Computed values

compound; symmetry; system; functional; remark; result
tetragonal Al₂SbTe₄; P4/nnc; at 600 K; r2SCAN+rVV10; -; "κ_L along a 0.72 W m⁻¹ K⁻¹; phonon thermal conductivity along b 0.72 W m⁻¹ K⁻¹; lattice part of the thermal conductivity along c 1.3 W m⁻¹ K⁻¹"
a-La₀.₆Al₀.₄O₁.₅ on SiGe; -; -; dielectric-dependent PBE0; "a learned potential made the glass; this method failed its lab check"; calculated forbidden gap width of the dielectric 5.968 eV
monoclinic Sr(OH)F; P2₁/m; -; r²SCAN; -; E_f -2.81 eV/atom
triclinic Al₇P₄Sb₂As; P1; -; SevenNet-l3i5 (machine-learned potential); -; "isotropic aggregate V_P 5.822 km/s; polycrystalline transverse sound velocity 3.182 km/s; Debye temperature (elastic) 367.9 K"